DFT results

Formula; Symmetry; Case; Method; Remark; Result
Li4Pa3PuSe8 (lithium protactinium plutonium selenide); R-3m; -; r²SCAN; -; "Pa-projected spin moment magnitude from a calculation with spin-orbit coupling 1.16 Bohr magnetons; Pu-projected spin moment magnitude from a calculation with spin-orbit coupling 4.85 Bohr magnetons"
ZnNiFeF6 (zinc nickel iron fluoride); P42nm; -; r2SCAN+U and HSE06; -; "optical permittivity ε_opt 2.38; ionic permittivity 3.81; optical index n 1.54; Δn 0.027; reflectivity below the band gap 0.046; electronic polarisability 7.87 Å³ per formula unit"
AgBi2InS5 (silver bismuth indium sulfide); Cmc21; Bi vacancy, site 4a at 0 0.35 0.28, in the growth that favours it most; r2SCAN with HSE06 band edges; further charges may be stable; formation energy (EF = Eg/2) 0.52 eV
intermetallic V2Fe3; I4/mmm; -; r²SCAN; -; "elastic shear modulus 96.8 GPa; E 238 GPa; Poisson's ratio 0.23; calculated density 7.19 g/cm³; B 147 GPa; universal anisotropy index A^U 0.06"
K4PtAs2 (potassium platinum arsenide); R-3m; -; r2SCAN+rVV10; -; "root-mean-square displacement of K along one axis at 298 K 0.175 Å; root-mean-square displacement of Pt along one axis at 298 K 0.140 Å; root-mean-square displacement of As along one axis at 298 K 0.158 Å"
intermetallic ScRh2In; P4/mmm; -; r²SCAN; -; "interband contribution to ε2 at 0.5 eV 17; interband contribution to ε2 at 0.75 eV 45; interband contribution to ε2 at 1 eV 59; interband contribution to ε2 at 1.25 eV 36; interband contribution to ε2 at 1.5 eV 26; interband contribution to ε2 at 2 eV 20"
Sc6SbAs2Te3; C2/m; -; r²SCAN; -; "elastic shear modulus 47.3 GPa; E 117 GPa; Poisson's ratio 0.23; calculated density 5.36 g/cm³; B 73.3 GPa; universal anisotropy index A^U 0.48"
YRh2Si2 (yttrium rhodium silicide); P4/nmm; -; r²SCAN; -; average volume per atom 16 A^3/atom
intermetallic Nb2Co3Ga; P63/mmc; -; r²SCAN; -; "interband contribution to ε2 at 0.5 eV 88; interband contribution to ε2 at 0.75 eV 50; interband contribution to ε2 at 1 eV 45; interband contribution to ε2 at 1.25 eV 44; interband contribution to ε2 at 1.5 eV 36; interband contribution to ε2 at 2 eV 27"
La4Mg3Pd; P4/mmm; -; r²SCAN; -; "interband contribution to ε2 at 0.5 eV 41; interband contribution to ε2 at 0.75 eV 53; interband contribution to ε2 at 1 eV 31; interband contribution to ε2 at 1.25 eV 28; interband contribution to ε2 at 1.5 eV 23; interband contribution to ε2 at 2 eV 16"
antimony telluroiodide (SbTeI); C2/m; -; r2SCAN+rVV10 and r2SCAN; -; "Fröhlich coupling constant α for electrons 1.07; electron-polaron binding energy Eb 14 meV; effective mass of the electron polaron 0.32 m_0; valence-band Fröhlich constant 1.56; polaron binding energy Ep (holes) 20 meV; hole-polaron mass m_pol 0.77 m_0"
NiMnP2O7; C2; -; HSE; -; "max. abs. magnetic moment per Mn atom (within atomic spheres) 4.25 Bohr magnetons; max. abs. magnetic moment per Ni atom (within atomic spheres) 1.76 Bohr magnetons"
CrTiTaO6 (chromium titanium tantalum oxide); P42nm; (110) face, terminated by 3 O, with Cr2Ti2Ta2O6 beneath; r2SCAN+U; -; site-projected magnetic moment of the outermost Cr atoms 2.35 Bohr magnetons
In6GaSn; P-1; -; r²SCAN; -; "5s orbital population per In atom (occupied states) 1.2; occupied In 5s band centre relative to EF -4.81 eV; 5p orbital population per In atom (occupied states) 1.7; occupied In 5p band centre relative to EF -3.54 eV; 4s orbital population per Ga atom (occupied states) 1.3; occupied Ga 4s band centre relative to EF -5.32 eV"
Mn2Fe2AlB4 (manganese iron aluminum boride); Immm; -; GGA-PBEsol; -; formation energy per atom -0.5 eV/atom
Ba2CaSi4B2O14; I-42m; holes; r2SCAN + spin-orbit coupling; The holes are so heavy that they may hop rather than move in bands, which the calculation assumes; "maximum power factor divided by relaxation time at 300 K 1.2 ×10¹⁰ W/(m K² s); maximum power factor divided by relaxation time at 600 K 2.6 ×10¹⁰ W/(m K² s); maximum power factor divided by relaxation time at 900 K 2.7 ×10¹⁰ W/(m K² s)"
Bi14O16(SeO4)5; C2; Bi vacancy, site 4c at 0.24 0 0.82; r2SCAN with HSE06 band edges; -; "number of singly occupied orbitals in the +1 charge state 2; number of singly occupied orbitals in the -3 charge state 0.00"
ScIr2Si2 (scandium iridium silicide); I4/mmm; -; r2SCAN, from the Fermi surface; -; ⟨ωp⟩ 4.48 eV
RuCuF6 (ruthenium copper fluoride); P-31c; on the lattice of RuAgF6; r²SCAN; -; "average nearest-neighbor distance ⟨dNN⟩ 1.940 Å; mean distance between the copper site and the 6 closest atoms 2.140 Å"
Ca4In3Si (calcium indium silicide); Pmm2; -; r²SCAN; -; formation energy per atom -0.5 eV/atom
Eu2AsI; R-3m; -; HSE; -; calculated band gap 0.8 eV
YHfGe4 (yttrium hafnium germanide); Amm2; -; r²SCAN; -; "avg. Bader vol. (Y) 15.4 Å3; avg. Bader vol. (Hf) 14.6 Å3; avg. Bader vol. (Ge) 21.8 Å3"
glassy Ge18Si15As27Te32.8Se7.2; -; -; a learned potential; -; "mass density (ρ) 4.654 g/cm³; number of atoms per unit volume 32.95 atoms/nm³; average coordination number Z 2.962"
C44H30N4; P-1; -; r2SCAN+rVV10; -; average volume per atom 10 A^3/atom
YPt6B2 (yttrium platinum boride); P6/mmm; -; DFT-LDA; -; calculated band gap 0.0 eV
Bi3Te2Se; P-3m1; -; r2SCAN+rVV10; -; D(EF) 0.019 per eV per atom
Cu6ZnO8 (copper zinc oxide); Fm-3m; -; r²SCAN; -; "elastic shear modulus 35.5 GPa; E 98.7 GPa; Poisson's ratio 0.39; calculated density 5.22 g/cm³; B 152 GPa; universal anisotropy index A^U 0.11"
Sn4TeSe3; Pm; -; r2SCAN + spin-orbit coupling; -; r2SCAN+SOC band gap 0.64 eV
Cs4TlZr7Ti4Nb7O42; P1; -; HSE; -; "calculated min. direct gap 4.90 eV; calculated energy gap including spin-orbit interaction 4.86 eV; calculated density 4.26 g/cm³; formation energy ΔEcp relative to the most competing phases 42 meV per atom"
intermetallic Ti2VGa; Fm-3m; double counting: fixed, bands: pbesol, kelvin: 600; PBEsol+DMFT at 600 K with a fixed double counting, paramagnetic; -; "DMFT gap in the paramagnetic phase 0.0 eV; m*/m_DFT from DMFT 1.59; γ per formula unit (DMFT) 25.2 mJ/(mol K²); maximum single-axis long-lived local moment of the paramagnetic phase from DMFT 0.91 Bohr magnetons; max. local √⟨m_z²⟩ (DMFT) 1.97 Bohr magnetons"
intermetallic HfMn2; R-3m; -; r²SCAN; -; "5d orbital population per Hf atom (occupied states) 3.2; occupied Hf 5d band centre relative to EF -1.97 eV; 3d orbital population per Mn atom (occupied states) 5.7; occupied Mn 3d band centre relative to EF -2.53 eV"
orthorhombic Ba2ZnSb2(110) deposited on tetragonal Ca3BN3(100); -; -; r2SCAN+rVV10 with HSE06 band edges; -; "VBM of Ba2ZnSb2 relative to Ca3BN3 0.247 eV; CBM of Ba2ZnSb2 relative to Ca3BN3 -0.429 eV"